- L12 Zr$_3$In, (111) surface plane: DFT-r2SCAN surface energy 1.66 J m⁻²
- YCu$_4$Zn$_2$ in #139, (101) surface plane, film 3.9 angstroms in thickness: vdW-DF3-opt1 (remark: doubtful: it includes the strain energy of another functional's geometry) surface energy 1.65 J m⁻²